{"formula": "In5Sc4La", "sg": "P4/mmm", "xc": "DFT (r2SCAN)", "K0 [GPa]": 66}
{"formula": "Mo10Ag6O33", "sg": "P-1", "case": "Cd replacing Ag, 2i position, fractional coordinates 0.49, 0.45, 0.76", "xc": "r2SCAN with HSE06 band edges", "remark": "further charges may be stable", "zero-phonon line for hole capture in charge state 0 [eV]": 2.35, "structural relaxation energy after a defect of charge 0 captures a hole [eV]": 0.58, "average phonon energy for hole capture in charge state 0 [meV]": 81, "classical barrier for nonradiative hole capture in charge state 0 [eV]": 1.37, "PL peak position for radiative hole capture by the 0 charge state [eV]": 1.78, "emission FWHM at room temperature for hole capture in charge state 0 [eV]": 0.53}
{"formula": "InRhVO6", "sg": "P42nm", "xc": "DFT (r2SCAN)", "formation enthalpy [eV/atom]": -1.67}
{"formula": "Sr2ZnWO6", "sg": "P21/c", "xc": "DFT (r2SCAN)", "rms displacement u_rms of W along [100] at T = 298 K [Å]": 0.061, "r.m.s. amplitude of vibration of tungsten parallel to the b axis at 298 K [Å]": 0.060, "rms displacement u_rms of O along [100] at T = 298 K [Å]": 0.093, "r.m.s. amplitude of vibration of oxygen parallel to the b axis at 298 K [Å]": 0.098, "root mean square atomic displacement (O, ∥ c, 298 K) [Å]": 0.096}
{"formula": "CrGaS3", "sg": "C2/c", "xc": "DFT (r2SCAN)", "electric field gradient (EFG) Vzz at gallium nuclei [×10²¹ V/m²]": 4.14, "EFG asymmetry parameter η at the Ga site": 0.71, "Ga NQCC (absolute value) [MHz]": 17.1, "frequency of the uppermost Ga NQR line [MHz]": 9.24}
{"formula": "Ni4Co5", "sg": "I4/mmm", "xc": "DFT (r2SCAN)", "ρλ product along the least favorable axis [×10⁻¹⁶ Ω m²]": 8.36, "degree of spin polarization of the current [%]": 73}
{"formula": "zinc-blende ZnS", "case": "Cl replacing S", "experimental value": "ZnS (phase not stated): defect level below the conduction band = 100 meV (for Cl, donor, anion site)", "xc": "hybrid DFT (HSE06)", "remark": "further charges may be stable", "(+/0) defect level above the top of the valence band [eV]": 3.33, "(+/0) defect level below the bottom of the conduction band [eV]": 0.04}
{"formula": "Al3MgY6", "sg": "P2_1/m", "xc": "DFT (r2SCAN)", "electric field gradient (EFG) Vzz at magnesium nuclei [×10²¹ V/m²]": 0.57, "EFG asymmetry parameter η at the Mg site": 0.04, "Mg NQCC (absolute value) [MHz]": 2.73, "frequency of the uppermost Mg NQR line [MHz]": 0.819}
{"formula": "CuBa2Se3", "sg": "P4/nmm", "xc": "hybrid DFT (HSE06)", "volume [A^3/atom]": 29.4}
{"formula": "In2Al2N3P", "sg": "Pmm2", "xc": "DFT (PBEsol)", "formation enthalpy [eV/atom]": -0.46}
{"formula": "VSn2KCl8", "sg": "P-1", "xc": "r2SCAN+U+rVV10", "hull distance [meV per atom]": 42, "density ρ [g/cm3]": 3.18, "E_form (SOC) [eV/atom]": -1.432}
{"formula": "PdCoV6", "sg": "Pm-3", "xc": "DFT (r2SCAN)", "saturation magnetization [T]": 0.079, "spin polarization P at the Fermi energy [%]": 24}
{"formula": "Sr3As2", "sg": "P-3m1", "case": "evaluated at temperature T = 300 K", "xc": "r2SCAN+rVV10", "lattice thermal conductivity κL in the a direction [W/mK]": 1.4, "κ_lat (b axis) [W/mK]": 1.4, "lattice thermal conductivity along the c axis [W/mK]": 1.5}
{"formula": "NaFrSe", "sg": "P4/nmm", "xc": "DFT (PBEsol)", "low-frequency dielectric constant": 9.7}
{"formula": "Heusler AlFe2Ti", "xc": "PET-OMat-S (machine-learned potential)", "volume [A^3/atom]": 12.3}
{"formula": "FeCuSr2O3S", "sg": "P4/nmm", "case": "neutral O vacancy defect, oxygen-rich environment, lattice site 4f at (x, y, z) = (0.75, 0.25, 0.29)", "xc": "DFT (r2SCAN)", "unrelaxed defect formation energy [eV]": 4.97, "total moment difference (final − initial) [μ_B]": 0.0}